First-principles data

| Formula | Space group | Method | Result |
|---|---|---|---|
| tetragonal silver indium gallium telluride Ag2InGaTe4 | I-42m, tetragonal | r2SCAN+rVV10 | average Bader volume of Ag 25.0 Å3; average Bader volume of In 24.9 Å3; average Bader volume of Ga 18.4 Å3; average Bader volume of Te 40.1 Å3 |
| Sr(H2SO4)(HSO4)2 | P-1 | r2SCAN+rVV10 | average Bader volume of Sr 16.2 Å3; average Bader volume of H 1.3 Å3; average Bader volume of S 3.5 Å3; average Bader volume of O 16.5 Å3 |
| triclinic C8H11Cl2O2PPd | P-1, triclinic | r2SCAN+rVV10 | average Bader volume of Pd 20.1 Å3; average Bader volume of H 6.4 Å3; average Bader volume of C 11.1 Å3; average Bader volume of P 7.1 Å3; average Bader volume of O 14.4 Å3; average Bader volume of Cl 30.7 Å3 |
| monoclinic Ac2NpN2Te2 | C2/m, monoclinic | r2SCAN+rVV10 | average Bader volume of Ac 24.8 Å3; average Bader volume of Np 20.0 Å3; average Bader volume of N 16.2 Å3; average Bader volume of Te 41.2 Å3 |
| monoclinic Li2PbGeTe4 | Cm, monoclinic | r2SCAN+rVV10 | average Bader volume of Li 4.2 Å3; average Bader volume of Pb 29.8 Å3; average Bader volume of Ge 19.1 Å3; average Bader volume of Te 45.8 Å3 |
| hexagonal intermetallic ScHfAl | P63/mmc, hexagonal | DFT (r2SCAN) | average Bader volume of Sc 12.3 Å3; average Bader volume of Hf 21.8 Å3; average Bader volume of Al 27.1 Å3 |
| La6Rh3Pt | P21/m | DFT (r2SCAN) | average Bader volume of La 26.3 Å3; average Bader volume of Rh 32.2 Å3; average Bader volume of Pt 35.2 Å3 |
| trigonal rubidium potassium cerium bromide RbKCeBr6 | P-31c, trigonal | r2SCAN+rVV10 | average Bader volume of Rb 29.5 Å3; average Bader volume of K 22.4 Å3; average Bader volume of Ce 18.7 Å3; average Bader volume of Br 44.5 Å3 |
| orthorhombic NaGa(SeO3)2 | Pnma, orthorhombic | DFT (r2SCAN) | average Bader volume of Na 9.2 Å3; average Bader volume of Ga 7.0 Å3; average Bader volume of Se 14.6 Å3; average Bader volume of O 14.1 Å3 |
| triclinic GeB2O5 | P1, triclinic | r2SCAN+rVV10 | average Bader volume of Ge 7.8 Å3; average Bader volume of B 1.5 Å3; average Bader volume of O 17.0 Å3 |
| tetragonal intermetallic Zr4IrAl | I422, tetragonal | DFT (r2SCAN) | average Bader volume of Zr 18.9 Å3; average Bader volume of Ir 28.8 Å3; average Bader volume of Al 17.5 Å3 |
| hexagonal palladium beryllium antimonide Pd6BeSb2 | P-62m, hexagonal | DFT (r2SCAN) | average Bader volume of Pd 17.3 Å3; average Bader volume of Be 2.7 Å3; average Bader volume of Sb 17.5 Å3 |
| PbIn4S7 | Pmn21 | r2SCAN+rVV10 | average Bader volume of Pb 32.2 Å3; average Bader volume of In 18.3 Å3; average Bader volume of S 31.2 Å3 |
| cubic calcium lanthanum telluride CaLa6Te8 | Fm-3m, cubic | r2SCAN+rVV10 | average Bader volume of Ca 14.9 Å3; average Bader volume of La 24.4 Å3; average Bader volume of Te 46.3 Å3 |
| tetragonal intermetallic LiHf2Al9 | P4/mmm, tetragonal | DFT (r2SCAN) | average Bader volume of Li 3.3 Å3; average Bader volume of Hf 17.0 Å3; average Bader volume of Al 17.8 Å3 |
| cubic magnesium silver antimonide MgAgSb | F-43m, cubic | DFT (r2SCAN) | average Bader volume of Mg 7.4 Å3; average Bader volume of Ag 25.3 Å3; average Bader volume of Sb 41.0 Å3 |
| hexagonal intermetallic Y3PdAu2In3 | P-62m, hexagonal | DFT (r2SCAN) | average Bader volume of Y 15.9 Å3; average Bader volume of Pd 22.8 Å3; average Bader volume of Au 30.0 Å3; average Bader volume of In 23.6 Å3 |
| monoclinic cesium actinium bismuth sulfide Cs2AcBiS4 | P2/m, monoclinic | r2SCAN+rVV10 | average Bader volume of Cs 37.6 Å3; average Bader volume of Bi 23.4 Å3; average Bader volume of Ac 24.9 Å3; average Bader volume of S 33.8 Å3 |
| C2H10N2OS3W | P21/c | r2SCAN+rVV10 | average Bader volume of N 12.7 Å3; average Bader volume of H 4.0 Å3; average Bader volume of W 14.3 Å3; average Bader volume of C 8.0 Å3; average Bader volume of O 17.8 Å3; average Bader volume of S 33.8 Å3 |
| monoclinic potassium manganese iodide K2MnI4 | P21/m, monoclinic | r2SCAN+U+rVV10 | average Bader volume of K 23.4 Å3; average Bader volume of Mn 16.1 Å3; average Bader volume of I 56.1 Å3 |
| tetragonal SrPdCuSbAs | P4/nmm, tetragonal | DFT (r2SCAN) | average Bader volume of Sr 18.9 Å3; average Bader volume of Pd 20.4 Å3; average Bader volume of Cu 16.8 Å3; average Bader volume of Sb 30.0 Å3; average Bader volume of As 20.5 Å3 |
| BaIn3Sn | Imm2 | DFT (r2SCAN) | average Bader volume of Ba 30.8 Å3; average Bader volume of In 30.1 Å3; average Bader volume of Sn 34.6 Å3 |
| triclinic C16H22Br2N2 | P-1, triclinic | r2SCAN+rVV10 | average Bader volume of C 9.5 Å3; average Bader volume of H 6.1 Å3; average Bader volume of N 10.8 Å3; average Bader volume of Br 41.6 Å3 |
| LiMo6Cl13 | P-1 | r2SCAN+U | average Bader volume of Li 3.9 Å3; average Bader volume of Mo 13.2 Å3; average Bader volume of Cl 30.3 Å3 |
| tetragonal intermetallic LaHfNbIr2 | I-4m2, tetragonal | DFT (r2SCAN) | average Bader volume of La 22.4 Å3; average Bader volume of Hf 14.6 Å3; average Bader volume of Nb 16.0 Å3; average Bader volume of Ir 28.0 Å3 |
| orthorhombic FeH2Cl2 | Cccm, orthorhombic | r2SCAN+U+rVV10 | average Bader volume of Fe 13.4 Å3; average Bader volume of H 9.0 Å3; average Bader volume of Cl 31.4 Å3 |
| SrBiGaS4 | P21/m | r2SCAN+rVV10 | average Bader volume of Sr 19.2 Å3; average Bader volume of Bi 22.0 Å3; average Bader volume of Ga 11.4 Å3; average Bader volume of S 29.4 Å3 |
| orthorhombic intermetallic Ca2FeIr2 | Immm, orthorhombic | DFT (r2SCAN) | average Bader volume of Ca 13.6 Å3; average Bader volume of Fe 17.6 Å3; average Bader volume of Ir 28.0 Å3 |
| monoclinic CuNi(SO4)2 | P21/c, monoclinic | r2SCAN+U | average Bader volume of Cu 9.9 Å3; average Bader volume of Ni 8.8 Å3; average Bader volume of S 3.4 Å3; average Bader volume of O 13.6 Å3 |
| KLiMnO2 | C2/m | r2SCAN+U | average Bader volume of K 18.4 Å3; average Bader volume of Li 2.9 Å3; average Bader volume of Mn 12.4 Å3; average Bader volume of O 16.7 Å3 |
| monoclinic LiYbBO3 | P21/c, monoclinic | DFT (r2SCAN) | average Bader volume of Li 2.9 Å3; average Bader volume of Yb 14.8 Å3; average Bader volume of B 1.6 Å3; average Bader volume of O 14.9 Å3 |
| monoclinic C10H8N6Se2Zn | C2/c, monoclinic | r2SCAN+rVV10 | average Bader volume of Zn 11.6 Å3; average Bader volume of C 10.8 Å3; average Bader volume of N 16.3 Å3; average Bader volume of H 6.5 Å3; average Bader volume of Se 38.2 Å3 |